Computed values

[r2SCAN+D3] Gd6Te2S7 (P-31m): volume of the unit cell = 387.0 Å³, number of formula units Z = 1, volume per atom = 25.80 Å³
[r2SCAN] TaCoNi2 (Pmmn): volume of the unit cell = 95.18 Å³, number of atoms in the cell = 8